Simulation summary

* OsVHf [Imma, no. 74]: r2SCAN meta-GGA unit cell volume 194.2 Å³, number of atoms in the cell 12
* Fe2BaSe4 [I4/m, no. 87]: r2SCAN meta-GGA unit cell volume 365.3 Å³, number of formula units Z 2
* CeNaTe2 [I41/amd, no. 141]: r2SCAN meta-GGA unit cell volume 541.1 Å³, number of formula units Z 4
* InCuLi2 [F-43m, no. 216]: r2SCAN meta-GGA unit cell volume (Z = 4) 247.8 Å³
* Ni2AuGa [P4/mmm]: DFT-LDA unit cell volume (Z = 1) 49.73 Å³
* hexagonal RbMnCl3 [P63/mmc]: r2SCAN+U+rVV10 unit cell volume 777.9 Å³, number of atoms in the cell 30, volume per atom 25.93 Å³
* cubic aluminium arsenide: GFN1-xTB (tight binding) unit cell volume (8 atoms) 173.7 Å³, volume per atom 21.71 Å³
* Ce2O2S [P-3m1, no. 164]: SevenNet-l3i5 (machine-learned potential) unit cell volume (Z = 1) 92.06 Å³